Calculated properties

At the DFT (r2SCAN) level, hexagonal Lu₂Ir₃Ge (space group P6₃/mmc) shows a magnetic moment of 0.00 Bohr magnetons per atom. At the DFT (r2SCAN) level, rhombohedral Pa₃Pt₂P₃ (space group R3m) shows a magnetic moment of 0.00 Bohr magnetons per atom. At the DFT (r2SCAN) level, Cs2MoO4 (space group Fddd) shows a magnetic moment of 0.00 Bohr magnetons per atom. At the DFT (r2SCAN) level, SrCeN2 (space group Pmm2) shows a magnetic moment of 0.00 Bohr magnetons per atom. At the DFT (r2SCAN) level, NaInPb6 (space group Fm-3m) shows a magnetic moment of 0.00 Bohr magnetons per atom. According to DFT (r2SCAN), hexagonal HgBF₄ (space group P6̄m2) has a magnetic moment of 0.00 Bohr magnetons per atom. According to r²SCAN+rVV10, trigonal CsLiHgS₂ (space group P3m1) has a magnetic moment of 0.00 Bohr magnetons per atom. According to r²SCAN+rVV10, Sr3Fe2O4Cl2 (space group I4/mmm) has a magnetic moment of 0.00 Bohr magnetons per atom. According to DFT (r2SCAN), orthorhombic ScZr₂CTe (space group Cmcm) has a magnetic moment of 0.00 Bohr magnetons per atom. At the DFT (r2SCAN) level, monoclinic BaBiO(BO₃) (space group P2₁/m) shows a magnetic moment of 0.00 Bohr magnetons per atom. According to DFT (r2SCAN), Nb2CN (space group R3m) has a magnetic moment of 0.00 Bohr magnetons per atom. At the r²SCAN+rVV10 level, trigonal YSbBr₆ (space group P312) shows a magnetic moment of 0.00 Bohr magnetons per atom. At the DFT-PBE level, cubic Y₂CdO₄ (space group Fd3̄m) shows a magnetic moment of 0.00 Bohr magnetons per atom. At the r²SCAN+rVV10 level, β-MgMoO4 (space group C2/m) shows a magnetic moment of 0.00 Bohr magnetons per atom. According to r²SCAN+D4, tetragonal Hg₂ZrCl₅ (space group I4/m) has a magnetic moment of 0.00 Bohr magnetons per atom. According to DFT (r2SCAN), MgZrN2 (space group P3m1) has a magnetic moment of 0.00 Bohr magnetons per atom. At the DFT (r2SCAN) level, triclinic MgNbF₆ (space group P1̄) shows a magnetic moment of 0.12 Bohr magnetons per atom. At the DFT-PBE level, orthorhombic LaRhTe (space group Pnma) shows a magnetic moment of 0.00 Bohr magnetons per atom. According to DFT (r2SCAN), trigonal SbTe (space group P3̄m1) has a magnetic moment of 0.00 Bohr magnetons per atom. According to r²SCAN+rVV10, Cs2BaHg2F4 (space group P-1) has a magnetic moment of 0.00 Bohr magnetons per atom. According to rev-vdW-DF2, Na3CuGeS4 (space group C2) has a magnetic moment of 0.00 Bohr magnetons per atom. According to r²SCAN+rVV10, Yb3Mg (space group Pm-3m) has a magnetic moment of 0.00 Bohr magnetons per atom. According to r²SCAN+rVV10, Hg2UO4 (space group P2/m) has a magnetic moment of 0.00 Bohr magnetons per atom. According to DFT (r2SCAN), cubic NaHg (space group Pm3̄m) has a magnetic moment of 0.00 Bohr magnetons per atom. According to r²SCAN+U, cubic Tl₂HfF₆ (space group Fm3̄m) has a magnetic moment of 0.00 Bohr magnetons per atom. According to DFT-PBE, orthorhombic ScHf₂B₂O (space group Cmmm) has a magnetic moment of 0.00 Bohr magnetons per atom. According to DFT (r2SCAN), Tl3BO3 (space group P63/m) has a magnetic moment of 0.00 Bohr magnetons per atom. According to DFT (r2SCAN), rhombohedral VSbO₃ (space group R3̄) has a magnetic moment of 0.00 Bohr magnetons per atom. According to DFT (r2SCAN), Pd8Ag2CAs (space group P4/mmm) has a magnetic moment of 0.00 Bohr magnetons per atom. At the DFT (r2SCAN) level, trigonal Na₇Pd₄As (space group P3m1) shows a magnetic moment of 0.00 Bohr magnetons per atom. At the DFT (r2SCAN) level, rhombohedral TiCu₄Be (space group R3m) shows a magnetic moment of 0.00 Bohr magnetons per atom. At the DFT-PBE level, orthorhombic LaEr₃CO₄ (space group Cmc2₁) (remark: 4f moments left out) shows a magnetic moment of 0.00 Bohr magnetons per atom.